Nb7Ge in Pm-3, cubic / PET-OMat-S (machine-learned potential) / unit cell volume 145.0 Å³ / number of atoms in the cell 8
Zn4SSe2Te in R3m, rhombohedral / DFT (PBEsol) / unit cell volume (hexagonal axes, 24 atoms) 449.3 Å³
Sc2Ir2Zn in Immm, orthorhombic / r2SCAN meta-GGA / unit cell volume (Z = 2) 175.9 Å³
ZrMoCoSi2 in I-4m2, tetragonal / DFT (PBEsol) / unit cell volume 148.7 Å³ / number of formula units Z 2 / volume per atom 14.87 Å³